Simulation summary

Formula	Symmetry	System	Method	Remark	Result
Na3Ca3AlP4	P63mc	at 600 K	DFT-r2SCAN	-	lattice thermal conductivity κL in the a direction 1.1 W m⁻¹ K⁻¹; lattice thermal conductivity κl in the b direction 1.1 W m⁻¹ K⁻¹; lattice thermal conductivity κl in the c direction 1.2 W m⁻¹ K⁻¹
Hf2TiCrN4	Imma	-	DFT-HSE06	-	theoretical band-gap energy 0.0 eV
FeNbN	P4/nmm	-	DFT-r2SCAN	-	Fe 3d PDOS at EF (states/eV/Fe atom) 0.35; Nb 4d PDOS at EF (states/eV/Nb atom) 0.36; N 2p PDOS at EF (states/eV/N atom) 0.069
CdHgZn4S6	P3m1	neutral S vacancy (site 1 of 6), 36-atom cell, from the pure elements	DFT-r2SCAN	-	defect formation energy 1.0 eV
ordered TiFeIrIn0.5Ga0.5	P-4m2	-	DFT-r2SCAN	-	average iron spin moment with its induced spin polarisation included 2.26 μB
Mg2Au5	C2/c	-	DFT-r2SCAN	-	number of 5d electrons per gold atom in filled states 9.8; Au 5d-band center vs. EF (occupied states) -4.67 eV
Ge5C	P21	uniaxial [010] strain of +4.5%	WC	-	theoretical band-gap energy 0.0 eV
RbYGeS4	P21/m	-	r2SCAN+rVV10	-	theoretical smallest valence-to-conduction band separation at the same k-point 2.61 eV
Ag2InF5	Cmcm	electrons in the conduction band	HSE06 + spin-orbit coupling	-	maximum PF/τ at room temperature 3.1 ×10¹⁰ W/(m K² s); maximum PF/τ at 600 K 8.7 ×10¹⁰ W/(m K² s); maximum PF/τ at 900 K 16 ×10¹⁰ W/(m K² s)
Sr3W2O9	R-3m	-	PBEsol+D3(BJ)	-	mean atomic volume 12 Å^3/atom
Sc3C2Sb	P63/mmc	point defect V(Sb) (q = 0), 36-atom cell, chemical potentials of the pure elements	DFT-HSE06	doubtful: it includes the strain energy of another functional's geometry	defect formation energy 1.1 eV
Fe6Co	R-3m	-	DFT-r2SCAN	-	shear modulus μ 66 GPa
NiVO4	C2/c	-	r2SCAN+U	-	bulk modulus K 92 GPa
diopside (CaMgSi2O6)	C2/c	N on O's site, site 8f at 0.15 0.02 0.0	r2SCAN with HSE06 band edges	-	(3+/2+) level's depth below the conduction band minimum 6.60 eV; (2+/+) level relative to the valence band maximum 0.80 eV; (2+/+) level's depth below the conduction band minimum 6.21 eV; (+/0) level relative to the valence band maximum 1.06 eV; (+/0) level's depth below the conduction band minimum 5.95 eV
InGa5P3Sb3	P3m1	lattice fixed to that of InAl5P3Sb3	DFT-HSE06	-	softest optical mode frequency at q = 0 (negative if unstable) 30.51 cm-1
CH4N6	P21/c	-	r2SCAN+rVV10	-	linear pressure coefficient of Eg -80.8 meV/GPa; theoretical change in band gap per unit volumetric strain 1.43 eV; theoretical dE_g^dir/d ln V 1.78 eV; bulk modulus 17.7 GPa
CrCoRu	P21/m	-	DFT-r2SCAN	-	fractional change in magnetic moment per fractional change in volume 2.59; bulk modulus 166 GPa
Ag2Ga2TeSe3	C2	-	AMSET without the carriers' screening of phonons (r2SCAN's bands fitted to HSE06's, with spin-orbit coupling)	-	hole mobility at 600 K (AMSET) 22 cm2/V·s; maximum p-type power factor at 600 K from AMSET 8.7 μW/(cm K²); Seebeck coefficient calculated with AMSET at 600 K and a hole concentration of 10¹⁹ cm⁻³ 359 μV K⁻¹; dimensionless figure of merit at 600 K, optimized over hole concentration, for an assumed phonon thermal conductivity 0.37; hole drift mobility along the second-best axis at T = 600 K from AMSET 21 cm2/V·s; polar optical phonon scattering rate of holes in the pure crystal at 600 K 109.1 per ps
YPdZnGe2	I-4m2	point defect Al(Ge), 1-in-10 replacement	rev-vdW-DF2	-	D(E) averaged from about 0.4 eV below to about 0.4 eV above EF 0.238 states/eV per atom
RbCdBr3 (rubidium cadmium tribromide)	Pnma	(1 0 0) surface plane, Br termination above Rb, from the bulk band edges	DFT-HSE06	-	VBM depth below vacuum 7.4 eV
W2Co	I4/mcm	-	WC	-	D(E) averaged from about 0.2 eV below to about 0.2 eV above EF 0.865 states/eV per atom
scheelite-type CsTcO4	I41/a	-	DFT-HSE06	-	theoretical smallest valence-to-conduction band separation at the same k-point 5.11 eV; theoretical Eg (with SOC) 5.07 eV
ordered Mg0.5Cd0.5PtIn	P-4m2	(001) biaxial strain, ε = -1%	DFT-PBEsol	-	mean atomic volume 21 Å^3/atom
Cs2MnGaH6	P-3m1	-	DFT-r2SCAN	-	formation energy from the elements -0.2 eV atom⁻¹